Simulation summary

* Cr5ZnSe8 (space group C2/m), gap: HSE06, wavelength: 365, period: 100, width: 30, height: 150: r2SCAN, with independent particles optical constant n of the film at a wavelength of 365 nm 3.00, k (film, λ = 365 nm) 1.54
* Pb2AgLi3Te4 (space group P3m1), gap: HSE06, wavelength: 365, period: 100, width: 30, height: 100: r2SCAN+rVV10 with the gap of HSE06, with independent particles optical constant n of the film at a wavelength of 365 nm 4.08, k (film, λ = 365 nm) 2.45
* Ba3In (space group P63/m), gap: HSE06, wavelength: 365, period: 100, width: 30, height: 150: PBEsol, with independent particles optical constant n of the film at a wavelength of 365 nm 1.13, k (film, λ = 365 nm) 2.37